{"compound": "příbramite (CuSbSe2)", "space_group": "Pnma", "method": "r2SCAN+rVV10", "V/N [Å^3/atom]": 24}
{"compound": "IrPdBe2", "space_group": "Fm-3m", "method": "r2SCAN meta-GGA", "V/N [Å^3/atom]": 11}